Calculations on monoclinic Cs<sub>2</sub>Pt(SeO<sub>3</sub>)<sub>2</sub> (C2/m, monoclinic) with r²SCAN yield a mean Bader basin volume (Cs) of 38.4 Å³, a mean Bader basin volume (Pt) of 24.3 Å³, a mean Bader basin volume (Se) of 17.5 Å³ and a mean Bader basin volume (O) of 16.4 Å³.
Calculations on orthorhombic Sr<sub>4</sub>Rh (Fdd2, orthorhombic) with r²SCAN yield a mean Bader basin volume (Sr) of 40.1 Å³ and a mean Bader basin volume (Rh) of 62.2 Å³.
Calculations on triclinic C<sub>4</sub>H<sub>7</sub>ONICl (P-1, triclinic) with r²SCAN+rVV10 yield a mean Bader basin volume (C) of 7.8 Å³, a mean Bader basin volume (H) of 6.1 Å³, a mean Bader basin volume (O) of 16.0 Å³, a mean Bader basin volume (N) of 11.2 Å³, a mean Bader basin volume (I) of 39.2 Å³ and a mean Bader basin volume (Cl) of 32.0 Å³.
Calculations on monoclinic C<sub>14</sub>H<sub>10</sub>O<sub>6</sub>U (C2/m, monoclinic) with r²SCAN+rVV10 yield a mean Bader basin volume (U) of 15.4 Å³, a mean Bader basin volume (H) of 6.0 Å³, a mean Bader basin volume (C) of 9.8 Å³ and a mean Bader basin volume (O) of 17.2 Å³.